Calculated properties

Fe3Pd3Pt2Ni2 (No. 6), +5.4% shear strain between [100] and [010] by SevenNet-l3i5 (machine-learned potential) => energy relative to the unstrained cell 6.554 meV/atom, shear stress 2.801 GPa